Computed values

Task: estimate the r²SCAN+D4 result for the (001) face of LuTe<sub>3</sub> (lutetium tritelluride) (P2<sub>1</sub>).
Answer: surface energy per unit area 0.1 J m-2

Q: What does DFT (r2SCAN) give for the (102) surface of chalcopyrite BeSiAs2 (I-42d)?
A: The surface energy per unit area is 1.1 J m-2.

Q: What does vdW-DF3-opt1 give for V<sub>4</sub>N<sub>2</sub>PAs (11-20) (P-6m2) (6.0 Å thin film) (remark: doubtful: it includes the strain energy of another functional's geometry)?
A: The surface energy per unit area is 2.0 J m-2.

Q: What does DFT (r2SCAN) give for Co<sub>2</sub>Mn<sub>6</sub>Ti<sub>3</sub>Zr (01-12) (P3m1)?
A: The surface energy per unit area is 2.2 J m-2.